Computed values

We ran PET-MAD-S 1.6 (machine-learned potential) on KCd2Hg2As3 (R-3m) and found that its volume of the conventional unit cell (hexagonal axes, Z = 3) is 650.8 Å³ and its volume per atom is 27.12 Å³.

We ran r2SCAN on Cr2Zr4Ge5 (Ibam) and found that its unit cell volume (Z = 4) is 777.0 Å³.

When Al2Ge2O7 (C2/m) is calculated with PBEsol, the conventional cell volume is 237.2 Å³ and the number of formula units Z is 2.

We ran MS0 on BaPbGa2Al2Se8 (P422) and found that its cell volume V is 394.9 Å³, its number of atoms in the cell is 14 and its volume per atom is 28.21 Å³.

We ran PET-OMat-S (machine-learned potential) on Al2GaInN3P (Cm) and found that its unit cell volume (Z = 2) is 229.1 Å³ and its volume per atom is 14.32 Å³.

We ran PBEsol on K3CsS2 (Fmmm) and found that its unit cell volume (48 atoms) is 1701 Å³ and its volume per atom is 35.44 Å³.

We ran r2SCAN on SrNa2P4O12 (P4/nbm) and found that its volume of the unit cell is 484.1 Å³ and its number of formula units Z is 2.

When V2MgN4 (P-3m1) is calculated with r²SCAN+rVV10, the unit cell volume (Z = 1) is 77.00 Å³.

We ran r2SCAN on InAlN2 (P-4m2) and found that its cell volume V (4 atoms) is 51.14 Å³ and its volume per atom is 12.78 Å³.

When GeZr2S3Se3 (P3m1) is calculated with rVV10, the unit cell volume is 212.8 Å³ and the number of atoms in the cell is 9.

We ran PBE on Ti2ZnMgO6 (R3) and found that its unit cell volume (hexagonal axes) is 317.9 Å³, its number of formula units Z is 3 and its volume per atom is 10.60 Å³.

We ran r2SCAN on AlB2P3 (P3m1) and found that its unit cell volume is 86.68 Å³ and its number of formula units Z is 1.

We ran GFN1-xTB (tight binding) on CuPt-ordered AlGaAs2 (R3m) and found that its cell volume (hexagonal axes) is 292.5 Å³ and its number of formula units Z is 3.

We ran MACE-MPA-0 (machine-learned potential) on BiCaS2Br (C2/m) and found that its unit-cell volume is 564.2 Å³ and its number of atoms in the cell is 20.

We ran BEEF-vdW on Si3C (R-3m) and found that its volume of the conventional unit cell (hexagonal axes, 24 atoms) is 360.8 Å³ and its volume per atom is 15.03 Å³.

When γ-WAg2O4 is calculated with revPBE, the unit cell volume is 893.2 Å³ and the number of atoms in the cell is 56.

When InV3 (Pm-3n) is calculated with r2SCAN, the volume of the conventional unit cell (8 atoms) is 120.7 Å³.

When Sn7C3 (Imm2) is calculated with LDA, the volume of the conventional unit cell is 425.7 Å³ and the number of atoms in the cell is 20.

We ran r²SCAN+D3(BJ) on Mo3WS2Se6 (P3m1) and found that its unit-cell volume (12 atoms) is 237.5 Å³.

When Al2Sc2C2Si (R3m) is calculated with PBEsol, the volume of the conventional unit cell (hexagonal axes, Z = 3) is 335.7 Å³.

We ran r2SCAN on In2SiGeO7 (Imma) and found that its volume of the conventional unit cell (44 atoms) is 440.7 Å³ and its volume per atom is 10.02 Å³.

We ran MS1 on BiCa4TeSBr (I-4m2) and found that its unit cell volume (16 atoms) is 487.8 Å³ and its volume per atom is 30.49 Å³.

We ran r2SCAN on La2Pd3Sn5 (Ibam) and found that its unit cell volume (Z = 4) is 943.2 Å³.

We ran r²SCAN+D3(BJ) on GaAlLi2C2 (P-4m2) and found that its volume of the unit cell is 59.65 Å³, its number of formula units Z is 1 and its volume per atom is 9.942 Å³.

When ZrAu4S4 (I-42m) is calculated with PBE, the unit-cell volume is 418.9 Å³ and the number of atoms in the cell is 18.

We ran rVV10 on L12 Rh3Ti and found that its unit cell volume is 58.36 Å³ and its number of atoms in the cell is 4.

We ran rVV10 on Nb8Te3S (I4mm) and found that its unit cell volume is 523.8 Å³ and its number of formula units Z is 2.

When Cs2AgAuO2 (Imm2) is calculated with r2SCAN, the conventional cell volume is 649.4 Å³, the number of atoms in the cell is 24 and the volume per atom is 27.06 Å³.

We ran r2SCAN on GaB4AsP3Sb (P1) and found that its unit-cell volume (Z = 1) is 147.0 Å³.

When Mn2ThBa2Sb4 (C2/m) is calculated with r2SCAN, the unit cell volume (18 atoms) is 589.7 Å³.

When C12H14Cl2N2O8 (P-1) is calculated with HSE06+D3, the cell volume (Z = 1) is 383.3 Å³.

We ran PBEsol on MnCa2O3 (Immm) and found that its cell volume V is 147.1 Å³ and its number of formula units Z is 2.